Calculated properties

Calculations on MoW$_3$ (No. 225) with r²SCAN yield a volume of the unit cell (16 atoms) of 253.1 Å³ and a volume per atom of 15.82 Å³. With r²SCAN, we obtain for Cd$_3$TeSe$_2$ (No. 44) a volume of the unit cell of 369.5 Å³ and a number of atoms in the cell of 12. Calculations on Fe$_2$Se$_3$ (No. 148) with MACE-MPA-0 (machine-learned potential) yield a volume of the unit cell (hexagonal axes, 30 atoms) of 520.2 Å³ and a volume per atom of 17.34 Å³. With r²SCAN, we obtain for NdP (No. 225) a volume of the unit cell of 206.1 Å³ and a number of formula units Z of 4. With r²SCAN, we obtain for Li2HgSnSeTe3 (Cm) a volume of the unit cell (Z = 2) of 498.8 Å³. Calculations on Ni2Ge (P63/mmc) with PET-OMAD-S (machine-learned potential) yield a volume of the unit cell of 68.47 Å³ and a number of atoms in the cell of 6. With r²SCAN, we obtain for ScZn$_2$NaO$_4$ (No. 166) a volume of the unit cell (hexagonal axes) of 281.8 Å³ and a number of atoms in the cell of 24. With r²SCAN, we obtain for Hf2NH (P3m1) a volume of the unit cell of 47.48 Å³ and a number of formula units Z of 1. Calculations on AgBaLaO6Te (No. 216) with PBE yield a volume of the unit cell of 601.2 Å³ and a number of formula units Z of 4. Calculations on Al$_2$PSb (No. 25) with PBE yield a volume of the unit cell of 305.8 Å³ and a number of formula units Z of 3. Calculations on In2B2PAs3 (Cm) with PET-OMat-S (machine-learned potential) yield a volume of the unit cell (16 atoms) of 321.6 Å³ and a volume per atom of 20.10 Å³. With MACE-MPA-0 (machine-learned potential), we obtain for Al$_2$Zn$_2$Ba (No. 123) a volume of the unit cell of 113.6 Å³ and a number of atoms in the cell of 5. Calculations on ZnCoTcZr (No. 216) with r²SCAN yield a volume of the unit cell of 237.8 Å³ and a number of formula units Z of 4. With PET-OMat-S (machine-learned potential), we obtain for Al$_5$Ru$_3$Co$_2$ (No. 65) a volume of the unit cell (20 atoms) of 257.0 Å³ and a volume per atom of 12.85 Å³. Calculations on Ta$_2$ScYO$_8$ (No. 5) with MACE-MPA-0 (machine-learned potential) yield a volume of the unit cell of 288.1 Å³ and a number of formula units Z of 2. Calculations on Mg3CdTeS3 (R3m) with LDA yield a volume of the unit cell (hexagonal axes, 24 atoms) of 604.9 Å³. Calculations on Ga$_3$Pt$_2$Ba (No. 191) with r²SCAN yield a volume of the unit cell of 120.5 Å³, a number of formula units Z of 1 and a volume per atom of 20.09 Å³. With r2SCAN+rVV10, we obtain for hcp Gd a volume of the unit cell (2 atoms) of 66.40 Å³ and a volume per atom of 33.20 Å³. With r²SCAN, we obtain for FeLi$_2$C (No. 191) a volume of the unit cell of 47.72 Å³ and a number of atoms in the cell of 4. Calculations on ZnCuNiZr (No. 216) with r²SCAN yield a volume of the unit cell (Z = 4) of 228.2 Å³. Calculations on MnNiCuGa (F-43m) with r²SCAN yield a volume of the unit cell of 198.7 Å³, a number of formula units Z of 4 and a volume per atom of 12.42 Å³. With PET-OMat-S (machine-learned potential), we obtain for Al$_5$AgTi$_2$ (No. 3) a volume of the unit cell of 132.5 Å³ and a number of atoms in the cell of 8. With r²SCAN, we obtain for Ti2V (P21/m) a volume of the unit cell of 98.34 Å³ and a number of atoms in the cell of 6. With r²SCAN, we obtain for Ge2ClF3 (P212121) a volume of the unit cell (24 atoms) of 478.1 Å³ and a volume per atom of 19.92 Å³. Calculations on SnTlPt$_2$ (No. 59) with r²SCAN yield a volume of the unit cell of 168.2 Å³ and a number of formula units Z of 2. Calculations on MnSb$_4$SeS$_6$ (No. 12) with r2SCAN+rVV10 yield a volume of the unit cell of 579.6 Å³ and a number of formula units Z of 2. Calculations on NbTaIrO$_7$ (No. 9) with r2SCAN+rVV10 yield a volume of the unit cell (40 atoms) of 456.8 Å³. With HISS, we obtain for AuPt$_4$ (No. 12) a volume of the unit cell (Z = 2) of 154.5 Å³. Calculations on PdCa$_5$ (No. 189) with HSE03 yield a volume of the unit cell of 208.9 Å³ and a number of formula units Z of 1. With r²SCAN, we obtain for VLiF$_6$ (No. 225) a volume of the unit cell of 433.1 Å³ and a number of formula units Z of 4. Calculations on Mn$_5$VNb$_4$ (No. 123) with r²SCAN yield a volume of the unit cell of 137.1 Å³, a number of atoms in the cell of 10 and a volume per atom of 13.71 Å³. Calculations on Cu$_3$LaO$_4$ (No. 223) with PBEsol yield a volume of the unit cell (Z = 2) of 185.6 Å³.